Simulation summary

| Compound | Space group | Theory | Result |
|---|---|---|---|
| MgZnSi₂O₆ | #8 | MACE-MPA-0 (machine-learned potential) | unit cell volume 197.3 Å³; number of formula units Z 2 |
| HfMoB₄ | #71 | rev-vdW-DF2 | unit cell volume (12 atoms) 111.1 Å³ |
| Ti₄ZnBi₂ | #140 | r2SCAN | cell volume V (28 atoms) 565.9 Å³ |
| high cristobalite (SiO₂) | - | WC | volume of the unit cell (24 atoms) 408.8 Å³; volume per atom 17.03 Å³ |